DFT results

r2SCAN with HSE06 band edges run on La3ONS2 (C2/m), S on O's site finished: zero-phonon energy for electron capture at a centre of charge +1 = 2.36 eV, relaxation energy for electron capture in charge state +1 = 0.39 eV, average phonon energy ⟨ħω⟩ for electron trapping at a defect of charge +1 = 39 meV, lower bound on the Huang–Rhys factor S for electron capture in charge state +1 = 9.8, configuration-coordinate crossing-point barrier for electron capture by the +1 charge state = 2.53 eV, luminescence peak if a centre of charge +1 captures an electron radiatively = 1.98 eV
r2SCAN+rVV10 run on CsNa2Sb (Pmmn, no. 59) finished: c-axis electron effective mass = 0.15 m0, effective electron mass in the a direction = 0.18 m0, me* along b = 0.20 m0
r2SCAN+rVV10 run on C13H9N5O5Zn (C2/c, no. 15) finished: bulk modulus = 32 GPa
r2SCAN run on Y2MgCu2 (P4/mbm), (110) surface, ending in half a plane of Mg over Y finished: azimuthally averaged tensile surface stress = 0.4 N/m
r2SCAN run on Sc2Nb3Si4 (Pnma, no. 62) finished: closest Si–Si contact distance = 2.42 angstrom, nearest-neighbour Nb–Si distance = 2.57 angstrom, nearest-neighbour Sc–Si distance = 2.73 angstrom
HSE06 run on ordered ZnGaAlAs2Se0.5S0.5 (P3m1, no. 156) finished: volume per atom = 22.6 Å^3/atom
HSE06 run on Mg2V3O8 (P6_3mc, no. 186) (remark: the magnetic order is undecided) finished: largest site-resolved magnetic moment = 0.79 μ_B, magnetization = 0.26 T, energy change from FM to the most stable non-FM ordering = 0.0 meV per magnetic atom
r2SCAN run on LaPd4Bi (F-43m, no. 216) finished: imaginary part of the dielectric constant due to interband transitions at 3 eV = 15, imaginary part of the dielectric constant due to interband transitions at 5 eV = 8.1
r2SCAN run on ilmenite-type NiMnO3 (R-3), neutral Ni vacancy, Ni-rich finished: E_form = 4.11 eV
r2SCAN+rVV10 run on BiInTeS2 (P2_1/m, no. 11) finished: E_exfol = 44.2 meV Å⁻², E_exf = 187 meV atom⁻¹, exfoliation energy without layer relaxation = 58.4 meV Å⁻²
HSE06 run on LiFeW2O8 (C2/c, no. 15), neutral O-site vacancy (site 3 of 4), 48-atom cell, from the pure elements (remark: not the ground state; doubtful: it includes the strain energy of another functional's geometry) finished: E_form = 3.76 eV
r2SCAN run on Ce4Tm11S22 (C2/m) finished: enthalpy of formation = -2.44 eV/atom